Q: What does HSE06 give for orthorhombic Pr$_{3}$SbO$_{7}$ (Cmcm, No. 63) (remark: 4f levels left out)?
A: The calculated bandgap energy is 4.55 eV.

Task: estimate the HSE06 with spin–orbit coupling result for electron transport in monoclinic AuSb$_{2}$S$_{2}$ (P2$_{1}$/m, No. 11).
Answer: Seebeck coefficient S at T = 300 K and doping concentration 1e+18 cm⁻³ 2 uV/K, Seebeck coefficient S at T = 300 K and doping concentration 1e+19 cm⁻³ 2 uV/K, Seebeck coefficient S at T = 300 K and doping concentration 1e+20 cm⁻³ 2 uV/K and Seebeck coefficient S at T = 300 K and doping concentration 1e+21 cm⁻³ 2 uV/K

Task: estimate the r2SCAN result for MnRuPdAl (F-43m).
Answer: DOS at the Fermi level 0.54 per eV per atom

Q: What does r2SCAN give for Sr2CrN3 (P-1)?
A: The shear modulus is 49.0 GPa, the Young's modulus (Y) is 126 GPa, the negative ratio of transverse to axial strain is 0.28, the density is 4.79 g/cm3, the B is 94.9 GPa and the universal anisotropy index (5G_V/G$_{R}$ + K$_{V}$/K$_{R}$ − 6) is 0.59.

Task: estimate the r2SCAN result for Hf4SiAs (P4/mcc).
Answer: density of states at the Fermi energy including spin-orbit interaction 0.34 per eV per atom

Task: estimate the HSE06 with spin–orbit coupling result for holes in CaHI (P4/nmm).
Answer: Seebeck coefficient S at T = 300 K and doping concentration 1e+18 cm⁻³ 481 uV/K, Seebeck coefficient S at T = 300 K and doping concentration 1e+19 cm⁻³ 287 uV/K, Seebeck coefficient S at T = 300 K and doping concentration 1e+20 cm⁻³ 121 uV/K and Seebeck coefficient S at T = 300 K and doping concentration 1e+21 cm⁻³ 41 uV/K

Q: What does r²SCAN+rVV10 with HSE06 band edges give for monolayer WSSe (Se side down) on ZrSiSe (remark: this method failed a lab check: a barrier's change between two contacts, against spectra)?
A: The electron barrier height is 1.624 eV and the hole barrier height is 0.306 eV.

Task: estimate the r²SCAN with spin–orbit coupling result for electrons in AuSbO3 (C2/m) (remark: The undoped crystal's own electrons and holes change the coefficient by 10 μV/K or more up to 10²⁰ per cm³ at 300 K, up to 10²⁰ at 600 K and up to 10²⁰ at 900 K, and the second set's often at heavier doping and lower temperature too. Those values hang on the overlap, and on giving electrons and holes the same relaxation time. r2SCAN can close a real gap. HSE06 gives these bands a gap of 0.44 eV).
Answer: Seebeck coefficient S at T = 600 K and doping concentration 1e+18 cm⁻³ -26 uV/K, Seebeck coefficient S at T = 600 K and doping concentration 1e+19 cm⁻³ -31 uV/K, Seebeck coefficient S at T = 600 K and doping concentration 1e+20 cm⁻³ -68 uV/K and Seebeck coefficient S at T = 600 K and doping concentration 1e+21 cm⁻³ -33 uV/K

Q: What does PET-OMat-S (machine-learned potential) give for cubic MgNbNi$_{2}$ (Fm$\bar{3}$m, No. 225) (remark: without LO-TO splitting)?
A: The maximum zone-center phonon frequency (no LO-TO splitting) is 314 cm-1.

Q: What does r²SCAN+rVV10 give for cubic CdSc$_{2}$Se$_{4}$ (Fd$\bar{3}$m, No. 227) (at a temperature of 300 K)?
A: The 50% thermal conductivity accumulation frequency at 100 nm grain size is 47 cm-1 and the 90% thermal conductivity accumulation frequency at 100 nm grain size is 202 cm-1.

Q: What does HSE06 give for rhombohedral Tl$_{2}$AgAl$_{3}$F$_{12}$ (R$\bar{3}$m, No. 166)?
A: The calculated E$_{g}$ (direct) is 5.66 eV, the calculated band gap including spin-orbit coupling is 5.36 eV and the calculated E$_{g}$^dir (with SOC) is 5.38 eV.

Task: estimate the r2SCAN result for tetragonal Y$_{2}$CuZn$_{4}$Al$_{3}$ (P$\bar{4}$m2, No. 115).
Answer: nearest-neighbour bond length d(Zn–Al) 2.42 Å, nearest-neighbour bond length d(Cu–Zn) 2.48 Å and nearest-neighbour bond length d(Y–Al) 3.16 Å

Q: What does PBEsol give for a neutral native Ru interstitial ($\mathrm{Ru_{i}}$) in hexagonal Y$_{6}$RuSb$_{2}$ (P$\bar{6}$2m, No. 189) (27-atom supercell, referenced to the pure elements)?
A: The ΔE$_{f}$ is 0.67 eV.

Q: What does r2SCAN give for NaCa4B3N6 (Im-3m)?
A: The shear modulus is 51 GPa and the Young's modulus (Y) is 130 GPa.

Task: estimate the HSE06 result for orthorhombic Cs$_{2}$Pt$_{3}$Se$_{4}$ (Fmmm, No. 69).
Answer: formation energy -0.89 eV atom⁻¹

Q: What does r2SCAN give for DyRu3B2 (P6/mmm)?
A: The magnitude of the B quadrupole coupling constant is 0.166 MHz and the frequency of the uppermost B NQR line is 0.083 MHz.